Calculated properties

1. monolayer AlOCl stacked on monolayer WTeSe: r²SCAN+rVV10 with HSE06 band edges electron barrier from the lower sheet into the upper 2.50 eV
2. monolayer ZrNCl stacked on monolayer HfNBr: r²SCAN+rVV10 with HSE06 band edges electron barrier from the lower sheet into the upper -0.514 eV
3. PtSeTe on HfS2: r²SCAN+rVV10 with HSE06 band edges (remark: unreliable, as it has next to no gap) electron barrier from the lower sheet into the upper 1.01 eV
4. monolayer Cu₂WS₄ stacked on monolayer HfNBr: r²SCAN+rVV10 with HSE06 band edges electron barrier from the lower sheet into the upper 0.134 eV
5. monolayer MoTeSe stacked on monolayer HfSSe: r²SCAN+rVV10 with HSE06 band edges electron barrier from the lower sheet into the upper 0.586 eV
6. Mg(OH)2 on BiITe: r²SCAN+rVV10 with HSE06 band edges electron barrier from the lower sheet into the upper 3.60 eV
7. Bi2Te2Se on HfSSe: r²SCAN+rVV10 with HSE06 band edges electron barrier from the lower sheet into the upper -0.241 eV
8. monolayer HfSe₂ stacked on monolayer WTeS: r²SCAN+rVV10 with HSE06 band edges electron barrier from the lower sheet into the upper -0.365 eV
9. monolayer PtTe₂ stacked on monolayer PdSe₂: r²SCAN+rVV10 with HSE06 band edges electron barrier from the lower sheet into the upper -0.283 eV
10. PtTeSe on WS2: r²SCAN+rVV10 with HSE06 band edges electron barrier from the lower sheet into the upper -0.706 eV
11. MgAl2Se4 on phosphorene: r²SCAN+rVV10 with HSE06 band edges electron barrier from the lower sheet into the upper 0.553 eV
12. MoSSe on HfSSe: r²SCAN+rVV10 with HSE06 band edges electron barrier from the lower sheet into the upper 1.112 eV
13. monolayer ZrSeS stacked on monolayer WSSe: r²SCAN+rVV10 with HSE06 band edges electron barrier from the lower sheet into the upper -1.515 eV
14. monolayer MoTeSe stacked on monolayer ZrSSe: r²SCAN+rVV10 with HSE06 band edges electron barrier from the lower sheet into the upper 0.720 eV
15. monolayer Mo₀.₂₅W₀.₇₅S₂ stacked on monolayer HfSSe: r²SCAN+rVV10 with HSE06 band edges electron barrier from the lower sheet into the upper 0.859 eV
16. YOBr on ZrNBr: r²SCAN+rVV10 with HSE06 band edges electron barrier from the lower sheet into the upper 2.32 eV